DFT results

Crystal & Symmetry & Method & Total magnetic moment per formula unit [μB] \\
\hline
K2B3N4H & P21/c & r2SCAN & 0.00 \\